Computed values

Within r2SCAN+rVV10, Ba2InUS6 (space group No. 14) is found to have an electron mass (along b) of 1.1 m_e and an electron mass (along a) of 1.4 m_e. Cu2CdSiTeS3 (space group No. 8) was studied in r2SCAN, where its electron mass (along b) equals 0.20 m_e, its electron mass (at 9° from the normal to the ab plane) equals 0.22 m_e and its electron mass (at 9° from a) equals 0.24 m_e. SnOF2 (space group No. 29) was studied in r2SCAN+rVV10, where its electron mass (along c) equals 0.37 m_e, its electron mass (along a) equals 0.39 m_e and its electron mass (along b) equals 0.67 m_e. Within r2SCAN, HfZr3O8 (space group P1) is found to have an electron mass (at 14° from b) of 2.1 m_e, an electron mass (at 44° from a) of 3.2 m_e and an electron mass (at 46° from the normal to the bc plane) of 4.2 m_e. RbLiTlCl3 (space group No. 11) was studied in r2SCAN+rVV10, where its electron mass (at 2° from the normal to the bc plane) equals 0.55 m_e, its electron mass (along b) equals 1.1 m_e and its electron mass (at 2° from c) equals 6.3 m_e. Within r2SCAN, KAu(SO4)2 (space group P-1) is found to have an electron mass (at 31° from a) of 6.7 m_e and an electron mass (at 6° from [11−1]) of 22 m_e. TlAuBr2Cl2 (space group No. 15) was studied in r2SCAN+rVV10, where its electron mass (at 6° from a) equals 2.5 m_e, its electron mass (along b) equals 8.4 m_e and its electron mass (at 6° from the normal to the ab plane) equals 13 m_e. BP2H5 (space group P1) was studied in r2SCAN+rVV10, where its electron mass (at 11° from [1−1−1]) equals 0.61 m_e, its electron mass (at 17° from [111]) equals 1.2 m_e and its electron mass (at 19° from b) equals 1.9 m_e. KCeBr4 (space group No. 12) was studied in r2SCAN+rVV10, where its electron mass (along b) equals 7.5 m_e. CaCuCo2F8 (space group No. 65) was studied in r2SCAN+U, where its electron mass (along a) equals 11 m_e. CdSb2O4 (space group No. 12) was studied in r2SCAN+rVV10, where its electron mass (along b) equals 0.56 m_e, its electron mass (at 5° from c) equals 0.64 m_e and its electron mass (at 5° from the normal to the bc plane) equals 1.8 m_e. Within r2SCAN+rVV10, Tl2SeBr6 (space group No. 87) is found to have an electron mass (in the ab plane) of 0.47 m_e and an electron mass (along c) of 0.42 m_e. RbNaCdTe2 (space group No. 119) was studied in r2SCAN+rVV10, where its electron mass (in the ab plane) equals 0.21 m_e and its electron mass (along c) equals 0.17 m_e. WMo3Te2Se6 (space group P3m1) was studied in r2SCAN+rVV10, where its electron mass (in the ab plane) equals 0.52 m_e. Within r2SCAN+rVV10, ThI3Cl (space group No. 12) is found to have an electron mass (along b) of 6.2 m_e, an electron mass (at 8° from a) of 9.2 m_e and an electron mass (at 8° from the normal to the ab plane) of 43 m_e. Within r2SCAN+rVV10, Tl2Sr3I8 (space group C2/m) is found to have an electron mass (at 24° from [101]) of 0.42 m_e, an electron mass (along b) of 0.59 m_e and an electron mass (at 17° from [10−1]) of 2.3 m_e.